DFT results

According to GGA-PBE, wolframite-type MnMoO4 (P2/c) has a unit cell volume (Z = 2) of 135.8 Å³.